Computed values

Within DFT-r2SCAN, ErCo(CN)6 [P63/mmc] is found to have a distance to the next conduction band of 0.02 eV, a hole mass of 4.4 m_e, a hole density of states mass of 9.2 m_e and an effective density of valence states at 300 K of 7e+20 per cm³.

Within DFT-r2SCAN, rhombohedral NaLi2LaCl6 [R3, no. 146] is found to have a distance to the next conduction band of 0.04 eV, a hole mass of 7.4 m_e, a hole density of states mass of 9.8 m_e, an effective density of valence states at 300 K of 7.7e+20 per cm³ and a distance to the next valence band of 0.01 eV.

Within DFT-r2SCAN, Ba2CePoO6 [R-3] is found to have a distance to the next conduction band of 0.24 eV, a hole mass of 1.0 m_e, a hole density of states mass of 2.2 m_e, an effective density of valence states at 300 K of 8.4e+19 per cm³ and a distance to the next valence band of 1.50 eV.